Calculated properties

Calculations on mobile electrons in TlI-type SnS with r2SCAN with spin–orbit coupling (remark: The undoped crystal's own electrons and holes change the coefficient by 10 μV/K or more up to 10¹⁸ per cm³ at 600 K and up to 10¹⁹ at 900 K, and the second set's often at heavier doping and lower temperature too. Those values, of which some even have their sign reversed, hang on the gap, and on giving electrons and holes the same relaxation time. r2SCAN usually makes a gap too narrow. HSE06 gives these bands a gap of 0.55 eV) yield an absolute Seebeck coefficient S(T = 600 K) at doping level N = 1e+18 cm⁻³ of -143 μV/K, an absolute Seebeck coefficient S(T = 600 K) at doping level N = 1e+19 cm⁻³ of -254 μV/K and an absolute Seebeck coefficient S(T = 600 K) at doping level N = 1e+20 cm⁻³ of -100 μV/K.
With HSE06 with spin–orbit coupling, we obtain for hole-type charge carriers in PaOBr3 in C2/m an absolute Seebeck coefficient S(T = 600 K) at doping level N = 1e+18 cm⁻³ of 707 μV/K, an absolute Seebeck coefficient S(T = 600 K) at doping level N = 1e+19 cm⁻³ of 509 μV/K, an absolute Seebeck coefficient S(T = 600 K) at doping level N = 1e+20 cm⁻³ of 312 μV/K and an absolute Seebeck coefficient S(T = 600 K) at doping level N = 1e+21 cm⁻³ of 126 μV/K.
With r2SCAN with spin–orbit coupling, we obtain for hole-type charge carriers in Sr4N2S in Cmcm (remark: The undoped crystal's own electrons and holes change the coefficient by 10 μV/K or more up to 10¹⁹ per cm³ at 900 K, and the second set's often at heavier doping and lower temperature too. Those values, of which some even have their sign reversed, hang on the gap, and on giving electrons and holes the same relaxation time. r2SCAN usually makes a gap too narrow. HSE06 gives these bands a gap of 1.32 eV) an absolute Seebeck coefficient S(T = 600 K) at doping level N = 1e+18 cm⁻³ of 665 μV/K, an absolute Seebeck coefficient S(T = 600 K) at doping level N = 1e+19 cm⁻³ of 469 μV/K, an absolute Seebeck coefficient S(T = 600 K) at doping level N = 1e+20 cm⁻³ of 276 μV/K and an absolute Seebeck coefficient S(T = 600 K) at doping level N = 1e+21 cm⁻³ of 119 μV/K.
With r2SCAN with spin–orbit coupling, we obtain for mobile electrons in LiKSi2O5 in P21 an absolute Seebeck coefficient S(T = 600 K) at doping level N = 1e+18 cm⁻³ of -496 μV/K, an absolute Seebeck coefficient S(T = 600 K) at doping level N = 1e+19 cm⁻³ of -301 μV/K and an absolute Seebeck coefficient S(T = 600 K) at doping level N = 1e+20 cm⁻³ of -126 μV/K.
Calculations on mobile electrons in YPS in Pnma with HSE06 with spin–orbit coupling yield an absolute Seebeck coefficient S(T = 600 K) at doping level N = 1e+18 cm⁻³ of -548 μV/K, an absolute Seebeck coefficient S(T = 600 K) at doping level N = 1e+19 cm⁻³ of -350 μV/K, an absolute Seebeck coefficient S(T = 600 K) at doping level N = 1e+20 cm⁻³ of -158 μV/K and an absolute Seebeck coefficient S(T = 600 K) at doping level N = 1e+21 cm⁻³ of -38 μV/K.
Calculations on holes in RbAlSiO4 in Pna21 with r2SCAN with spin–orbit coupling yield an absolute Seebeck coefficient S(T = 600 K) at doping level N = 1e+18 cm⁻³ of 777 μV/K, an absolute Seebeck coefficient S(T = 600 K) at doping level N = 1e+19 cm⁻³ of 578 μV/K, an absolute Seebeck coefficient S(T = 600 K) at doping level N = 1e+20 cm⁻³ of 381 μV/K and an absolute Seebeck coefficient S(T = 600 K) at doping level N = 1e+21 cm⁻³ of 187 μV/K.
With r2SCAN with spin–orbit coupling, we obtain for hole-type charge carriers in ordered MgTe0.5Se0.5 in Cm an absolute Seebeck coefficient S(T = 600 K) at doping level N = 1e+18 cm⁻³ of 666 μV/K, an absolute Seebeck coefficient S(T = 600 K) at doping level N = 1e+19 cm⁻³ of 468 μV/K, an absolute Seebeck coefficient S(T = 600 K) at doping level N = 1e+20 cm⁻³ of 270 μV/K and an absolute Seebeck coefficient S(T = 600 K) at doping level N = 1e+21 cm⁻³ of 77 μV/K.
With r2SCAN with spin–orbit coupling, we obtain for mobile electrons in VAgF6 in C2/m (remark: The undoped crystal's own electrons and holes change the coefficient by 10 μV/K or more up to 10¹⁸ per cm³ at 600 K and up to 10²⁰ at 900 K, and the second set's often at heavier doping and lower temperature too. Those values, of which some even have their sign reversed, hang on the gap, and on giving electrons and holes the same relaxation time. r2SCAN usually makes a gap too narrow. HSE06 gives these bands a gap of 2.10 eV; The electrons are so heavy that they may hop rather than move in bands, which the calculation assumes) an absolute Seebeck coefficient S(T = 600 K) at doping level N = 1e+18 cm⁻³ of -768 μV/K, an absolute Seebeck coefficient S(T = 600 K) at doping level N = 1e+19 cm⁻³ of -664 μV/K, an absolute Seebeck coefficient S(T = 600 K) at doping level N = 1e+20 cm⁻³ of -467 μV/K and an absolute Seebeck coefficient S(T = 600 K) at doping level N = 1e+21 cm⁻³ of -270 μV/K.
Calculations on mobile electrons in β-TeO3 with HSE06 with spin–orbit coupling yield an absolute Seebeck coefficient S(T = 600 K) at doping level N = 1e+18 cm⁻³ of -502 μV/K, an absolute Seebeck coefficient S(T = 600 K) at doping level N = 1e+19 cm⁻³ of -307 μV/K and an absolute Seebeck coefficient S(T = 600 K) at doping level N = 1e+20 cm⁻³ of -132 μV/K.
With HSE06 with spin–orbit coupling, we obtain for mobile electrons in NiTa2Se7 in C2/m an absolute Seebeck coefficient S(T = 600 K) at doping level N = 1e+18 cm⁻³ of -3 μV/K, an absolute Seebeck coefficient S(T = 600 K) at doping level N = 1e+19 cm⁻³ of -4 μV/K, an absolute Seebeck coefficient S(T = 600 K) at doping level N = 1e+20 cm⁻³ of -10 μV/K and an absolute Seebeck coefficient S(T = 600 K) at doping level N = 1e+21 cm⁻³ of -36 μV/K.
Calculations on electrons in InSbS in C2/m with HSE06 with spin–orbit coupling yield an absolute Seebeck coefficient S(T = 600 K) at doping level N = 1e+18 cm⁻³ of -444 μV/K, an absolute Seebeck coefficient S(T = 600 K) at doping level N = 1e+19 cm⁻³ of -252 μV/K and an absolute Seebeck coefficient S(T = 600 K) at doping level N = 1e+20 cm⁻³ of -104 μV/K.
Calculations on mobile electrons in ZnCaSrSbP in Cmc21 with r2SCAN with spin–orbit coupling (remark: The undoped crystal's own electrons and holes change the coefficient by 10 μV/K or more up to 10¹⁹ per cm³ at 600 K and up to 10¹⁹ at 900 K, and the second set's often at heavier doping and lower temperature too. Those values, of which some even have their sign reversed, hang on the gap, and on giving electrons and holes the same relaxation time. r2SCAN usually makes a gap too narrow. HSE06 gives these bands a gap of 0.61 eV) yield an absolute Seebeck coefficient S(T = 600 K) at doping level N = 1e+18 cm⁻³ of 13 μV/K, an absolute Seebeck coefficient S(T = 600 K) at doping level N = 1e+19 cm⁻³ of -332 μV/K, an absolute Seebeck coefficient S(T = 600 K) at doping level N = 1e+20 cm⁻³ of -179 μV/K and an absolute Seebeck coefficient S(T = 600 K) at doping level N = 1e+21 cm⁻³ of -39 μV/K.
Calculations on electrons in CuGaTeSe in R3m with r2SCAN with spin–orbit coupling (remark: The undoped crystal's own electrons and holes change the coefficient by 10 μV/K or more up to 10²¹ per cm³ at 300 K, up to 10²¹ at 600 K and up to 10²¹ at 900 K, and the second set's often at heavier doping and lower temperature too. Those values hang on the overlap, and on giving electrons and holes the same relaxation time. r2SCAN can close a real gap. HSE06 gives these bands no gap) yield an absolute Seebeck coefficient S(T = 600 K) at doping level N = 1e+18 cm⁻³ of -59 μV/K, an absolute Seebeck coefficient S(T = 600 K) at doping level N = 1e+19 cm⁻³ of -60 μV/K, an absolute Seebeck coefficient S(T = 600 K) at doping level N = 1e+20 cm⁻³ of -64 μV/K and an absolute Seebeck coefficient S(T = 600 K) at doping level N = 1e+21 cm⁻³ of -67 μV/K.
Calculations on mobile electrons in brushite (CaHPO4·2H2O) with r2SCAN with spin–orbit coupling yield an absolute Seebeck coefficient S(T = 600 K) at doping level N = 1e+18 cm⁻³ of -496 μV/K, an absolute Seebeck coefficient S(T = 600 K) at doping level N = 1e+19 cm⁻³ of -300 μV/K and an absolute Seebeck coefficient S(T = 600 K) at doping level N = 1e+20 cm⁻³ of -126 μV/K.
With HSE06 with spin–orbit coupling, we obtain for hole-type charge carriers in TiHf2O6 in P42/mnm an absolute Seebeck coefficient S(T = 600 K) at doping level N = 1e+18 cm⁻³ of 668 μV/K, an absolute Seebeck coefficient S(T = 600 K) at doping level N = 1e+19 cm⁻³ of 470 μV/K, an absolute Seebeck coefficient S(T = 600 K) at doping level N = 1e+20 cm⁻³ of 275 μV/K and an absolute Seebeck coefficient S(T = 600 K) at doping level N = 1e+21 cm⁻³ of 105 μV/K.
Calculations on hole-type charge carriers in Ag2CaS2 in P-3m1 with HSE06 with spin–orbit coupling yield an absolute Seebeck coefficient S(T = 600 K) at doping level N = 1e+18 cm⁻³ of 699 μV/K, an absolute Seebeck coefficient S(T = 600 K) at doping level N = 1e+19 cm⁻³ of 501 μV/K, an absolute Seebeck coefficient S(T = 600 K) at doping level N = 1e+20 cm⁻³ of 306 μV/K and an absolute Seebeck coefficient S(T = 600 K) at doping level N = 1e+21 cm⁻³ of 132 μV/K.
Calculations on mobile electrons in BaSe3 in P-421m with r2SCAN with spin–orbit coupling yield an absolute Seebeck coefficient S(T = 600 K) at doping level N = 1e+18 cm⁻³ of -608 μV/K, an absolute Seebeck coefficient S(T = 600 K) at doping level N = 1e+19 cm⁻³ of -412 μV/K, an absolute Seebeck coefficient S(T = 600 K) at doping level N = 1e+20 cm⁻³ of -232 μV/K and an absolute Seebeck coefficient S(T = 600 K) at doping level N = 1e+21 cm⁻³ of -111 μV/K.
With r2SCAN with spin–orbit coupling, we obtain for mobile electrons in AuYSrSe3 in P21/m (remark: The undoped crystal's own electrons and holes change the coefficient by 10 μV/K or more up to 10¹⁸ per cm³ at 600 K and up to 10¹⁹ at 900 K, and the second set's often at heavier doping and lower temperature too. Those values hang on the gap, and on giving electrons and holes the same relaxation time. r2SCAN usually makes a gap too narrow. HSE06 gives these bands a gap of 0.91 eV) an absolute Seebeck coefficient S(T = 600 K) at doping level N = 1e+18 cm⁻³ of -280 μV/K, an absolute Seebeck coefficient S(T = 600 K) at doping level N = 1e+19 cm⁻³ of -300 μV/K and an absolute Seebeck coefficient S(T = 600 K) at doping level N = 1e+20 cm⁻³ of -136 μV/K.
Calculations on hole-type charge carriers in Zn2Si2SbAs3 in C2 with r2SCAN with spin–orbit coupling (remark: The undoped crystal's own electrons and holes change the coefficient by 10 μV/K or more up to 10¹⁸ per cm³ at 900 K, and the second set's often at heavier doping and lower temperature too. Those values hang on the gap, and on giving electrons and holes the same relaxation time. r2SCAN usually makes a gap too narrow. HSE06 gives these bands a gap of 1.29 eV) yield an absolute Seebeck coefficient S(T = 600 K) at doping level N = 1e+18 cm⁻³ of 537 μV/K, an absolute Seebeck coefficient S(T = 600 K) at doping level N = 1e+19 cm⁻³ of 345 μV/K, an absolute Seebeck coefficient S(T = 600 K) at doping level N = 1e+20 cm⁻³ of 181 μV/K and an absolute Seebeck coefficient S(T = 600 K) at doping level N = 1e+21 cm⁻³ of 80 μV/K.
With r2SCAN with spin–orbit coupling, we obtain for mobile electrons in CuCaAs in P63/mmc (remark: The undoped crystal's own electrons and holes change the coefficient by 10 μV/K or more up to 10¹⁹ per cm³ at 300 K, up to 10²⁰ at 600 K and up to 10²⁰ at 900 K, and the second set's often at heavier doping and lower temperature too. Those values, of which some even have their sign reversed, hang on the gap, and on giving electrons and holes the same relaxation time. r2SCAN usually makes a gap too narrow. HSE06 gives these bands a gap of 0.48 eV) an absolute Seebeck coefficient S(T = 600 K) at doping level N = 1e+18 cm⁻³ of 53 μV/K, an absolute Seebeck coefficient S(T = 600 K) at doping level N = 1e+19 cm⁻³ of 17 μV/K, an absolute Seebeck coefficient S(T = 600 K) at doping level N = 1e+20 cm⁻³ of -221 μV/K and an absolute Seebeck coefficient S(T = 600 K) at doping level N = 1e+21 cm⁻³ of -160 μV/K.
With HSE06 with spin–orbit coupling, we obtain for hole-type charge carriers in TaCuAg2Te4 in P-42m an absolute Seebeck coefficient S(T = 600 K) at doping level N = 1e+18 cm⁻³ of 555 μV/K, an absolute Seebeck coefficient S(T = 600 K) at doping level N = 1e+19 cm⁻³ of 360 μV/K, an absolute Seebeck coefficient S(T = 600 K) at doping level N = 1e+20 cm⁻³ of 188 μV/K and an absolute Seebeck coefficient S(T = 600 K) at doping level N = 1e+21 cm⁻³ of 70 μV/K.
With r2SCAN with spin–orbit coupling, we obtain for mobile electrons in AlI3O9 in P63 an absolute Seebeck coefficient S(T = 600 K) at doping level N = 1e+18 cm⁻³ of -676 μV/K, an absolute Seebeck coefficient S(T = 600 K) at doping level N = 1e+19 cm⁻³ of -478 μV/K, an absolute Seebeck coefficient S(T = 600 K) at doping level N = 1e+20 cm⁻³ of -286 μV/K and an absolute Seebeck coefficient S(T = 600 K) at doping level N = 1e+21 cm⁻³ of -116 μV/K.
Calculations on hole-type charge carriers in InMg2AgS4 in I-42m with HSE06 with spin–orbit coupling yield an absolute Seebeck coefficient S(T = 600 K) at doping level N = 1e+18 cm⁻³ of 765 μV/K, an absolute Seebeck coefficient S(T = 600 K) at doping level N = 1e+19 cm⁻³ of 566 μV/K, an absolute Seebeck coefficient S(T = 600 K) at doping level N = 1e+20 cm⁻³ of 370 μV/K and an absolute Seebeck coefficient S(T = 600 K) at doping level N = 1e+21 cm⁻³ of 187 μV/K.
Calculations on hole-type charge carriers in AuPrGe in P63mc with r2SCAN with spin–orbit coupling (remark: The undoped crystal's own electrons and holes change the coefficient by 10 μV/K or more up to 10²¹ per cm³ at 300 K, up to 10²¹ at 600 K and up to 10²¹ at 900 K, and the second set's often at heavier doping and lower temperature too. Those values, of which some even have their sign reversed, hang on the overlap, and on giving electrons and holes the same relaxation time. r2SCAN can close a real gap. In the DFT code and without spin-orbit coupling, HSE06 gives these bands no gap) yield an absolute Seebeck coefficient S(T = 600 K) at doping level N = 1e+18 cm⁻³ of -12 μV/K, an absolute Seebeck coefficient S(T = 600 K) at doping level N = 1e+19 cm⁻³ of -12 μV/K, an absolute Seebeck coefficient S(T = 600 K) at doping level N = 1e+20 cm⁻³ of -11 μV/K and an absolute Seebeck coefficient S(T = 600 K) at doping level N = 1e+21 cm⁻³ of 1 μV/K.
With r2SCAN with spin–orbit coupling, we obtain for hole-type charge carriers in α-Al2O3 in R-3c an absolute Seebeck coefficient S(T = 600 K) at doping level N = 1e+18 cm⁻³ of 843 μV/K, an absolute Seebeck coefficient S(T = 600 K) at doping level N = 1e+19 cm⁻³ of 645 μV/K, an absolute Seebeck coefficient S(T = 600 K) at doping level N = 1e+20 cm⁻³ of 447 μV/K and an absolute Seebeck coefficient S(T = 600 K) at doping level N = 1e+21 cm⁻³ of 252 μV/K.
Calculations on mobile electrons in Nb2Sr4O9 in P63/m with r2SCAN with spin–orbit coupling yield an absolute Seebeck coefficient S(T = 600 K) at doping level N = 1e+18 cm⁻³ of -727 μV/K, an absolute Seebeck coefficient S(T = 600 K) at doping level N = 1e+19 cm⁻³ of -529 μV/K, an absolute Seebeck coefficient S(T = 600 K) at doping level N = 1e+20 cm⁻³ of -333 μV/K and an absolute Seebeck coefficient S(T = 600 K) at doping level N = 1e+21 cm⁻³ of -148 μV/K.
With r2SCAN with spin–orbit coupling, we obtain for mobile electrons in thenardite-type Cd2SiO4 an absolute Seebeck coefficient S(T = 600 K) at doping level N = 1e+18 cm⁻³ of -436 μV/K, an absolute Seebeck coefficient S(T = 600 K) at doping level N = 1e+19 cm⁻³ of -243 μV/K and an absolute Seebeck coefficient S(T = 600 K) at doping level N = 1e+20 cm⁻³ of -87 μV/K.
With r2SCAN with spin–orbit coupling, we obtain for hole-type charge carriers in Ga7Pt3 in Im-3m (remark: The undoped crystal's own electrons and holes change the coefficient by 10 μV/K or more up to 10²¹ per cm³ at 300 K, up to 10²¹ at 600 K and up to 10²¹ at 900 K, and the second set's often at heavier doping and lower temperature too. Those values, of which some even have their sign reversed, hang on the overlap, and on giving electrons and holes the same relaxation time. HSE06 gives these bands no gap) an absolute Seebeck coefficient S(T = 600 K) at doping level N = 1e+18 cm⁻³ of -1 μV/K, an absolute Seebeck coefficient S(T = 600 K) at doping level N = 1e+19 cm⁻³ of -1 μV/K, an absolute Seebeck coefficient S(T = 600 K) at doping level N = 1e+20 cm⁻³ of -1 μV/K and an absolute Seebeck coefficient S(T = 600 K) at doping level N = 1e+21 cm⁻³ of -4 μV/K.
With r2SCAN with spin–orbit coupling, we obtain for electrons in Mg6Sn2Si in Immm (remark: The undoped crystal's own electrons and holes change the coefficient by 10 μV/K or more up to 10¹⁸ per cm³ at 300 K, up to 10¹⁹ at 600 K and up to 10²⁰ at 900 K, and the second set's often at heavier doping and lower temperature too. Those values hang on the gap, and on giving electrons and holes the same relaxation time. r2SCAN usually makes a gap too narrow. HSE06 gives these bands a gap of 0.26 eV) an absolute Seebeck coefficient S(T = 600 K) at doping level N = 1e+18 cm⁻³ of -144 μV/K, an absolute Seebeck coefficient S(T = 600 K) at doping level N = 1e+19 cm⁻³ of -294 μV/K, an absolute Seebeck coefficient S(T = 600 K) at doping level N = 1e+20 cm⁻³ of -232 μV/K and an absolute Seebeck coefficient S(T = 600 K) at doping level N = 1e+21 cm⁻³ of -79 μV/K.
With r2SCAN with spin–orbit coupling, we obtain for holes in ThOSe in P4/nmm (remark: The undoped crystal's own electrons and holes change the coefficient by 10 μV/K or more up to 10¹⁸ per cm³ at 900 K, and the second set's often at heavier doping and lower temperature too. Those values hang on the gap, and on giving electrons and holes the same relaxation time. r2SCAN usually makes a gap too narrow. HSE06 gives these bands a gap of 1.36 eV) an absolute Seebeck coefficient S(T = 600 K) at doping level N = 1e+18 cm⁻³ of 528 μV/K, an absolute Seebeck coefficient S(T = 600 K) at doping level N = 1e+19 cm⁻³ of 335 μV/K, an absolute Seebeck coefficient S(T = 600 K) at doping level N = 1e+20 cm⁻³ of 173 μV/K and an absolute Seebeck coefficient S(T = 600 K) at doping level N = 1e+21 cm⁻³ of 57 μV/K.
Calculations on hole-type charge carriers in ScZnF5 in C2/c with r2SCAN with spin–orbit coupling yield an absolute Seebeck coefficient S(T = 600 K) at doping level N = 1e+18 cm⁻³ of 758 μV/K, an absolute Seebeck coefficient S(T = 600 K) at doping level N = 1e+19 cm⁻³ of 560 μV/K, an absolute Seebeck coefficient S(T = 600 K) at doping level N = 1e+20 cm⁻³ of 362 μV/K and an absolute Seebeck coefficient S(T = 600 K) at doping level N = 1e+21 cm⁻³ of 173 μV/K.
Calculations on hole-type charge carriers in delafossite GaCuO2 with r2SCAN with spin–orbit coupling (remark: The undoped crystal's own electrons and holes change the coefficient by 10 μV/K or more up to 10¹⁸ per cm³ at 900 K, and the second set's often at heavier doping and lower temperature too. Those values hang on the gap, and on giving electrons and holes the same relaxation time. r2SCAN usually makes a gap too narrow. HSE06 gives these bands a gap of 2.43 eV) yield an absolute Seebeck coefficient S(T = 600 K) at doping level N = 1e+18 cm⁻³ of 854 μV/K, an absolute Seebeck coefficient S(T = 600 K) at doping level N = 1e+19 cm⁻³ of 655 μV/K, an absolute Seebeck coefficient S(T = 600 K) at doping level N = 1e+20 cm⁻³ of 457 μV/K and an absolute Seebeck coefficient S(T = 600 K) at doping level N = 1e+21 cm⁻³ of 258 μV/K.